DFT results

Calculations on tetragonal ZnRuCa2O6 (I4/m) with GGA-PBEsol yield a DOS within ~0.2 eV of E_F of 0.380 states/eV per atom, an electron spin polarization in an energy window around E_F of 93.98 % and a maximum site-projected spin moment of 1.079 Bohr magnetons.

Calculations on orthorhombic Os2PbO2Cl6 (Immm) with r2SCAN+rVV10 yield a formation energy per atom of -1.03 eV atom⁻¹.

Calculations on rhombohedral WBi6O12 (R-3) with r²SCAN yield a distance to the convex hull of 13 meV/atom, an atomization energy per atom of 4.47 eV atom⁻¹, a density of 9.19 g/cm³ and an energy of formation including the spin-orbit interaction of -1.389 eV atom⁻¹.

With HSE06, we obtain for monoclinic La3ONSe2 (C2/m) a calculated minimum direct band gap of 2.81 eV and a calculated energy gap including spin-orbit interaction of 2.68 eV.